Within DFT (r2SCAN), AcSI (P4/nmm, no. 129) is found to have a unit-cell volume (6 atoms) of 203.3 Å³.
ScInAlN3 (C2/m, no. 12) was studied in DFT (PBEsol), where its volume of the unit cell equals 256.5 Å³ and its number of formula units Z equals 4.
Within DFT (r2SCAN), La2ZrTiO6 (P21/c) is found to have a cell volume V of 269.6 Å³ and a number of atoms in the cell of 20.
TiZrSnS6 (R3, no. 146) was studied in BEEF-vdW, where its unit cell volume (hexagonal axes) equals 648.7 Å³ and its number of formula units Z equals 3.
Within DFT (r2SCAN), ellisite (Tl3AsS3) is found to have a unit-cell volume (hexagonal axes, Z = 3) of 581.1 Å³.
V3AuN (Pm-3m, no. 221) was studied in DFT (PBEsol), where its unit cell volume equals 60.38 Å³, its number of atoms in the cell equals 5 and its volume per atom equals 12.08 Å³.
Within DFT (r2SCAN), L12 Ni3Mn (Pm-3m, no. 221) is found to have a cell volume (Z = 1) of 44.79 Å³.
W3N2 (R-3c, no. 167) was studied in rSCAN, where its unit cell volume (hexagonal axes, 30 atoms) equals 343.6 Å³ and its volume per atom equals 11.45 Å³.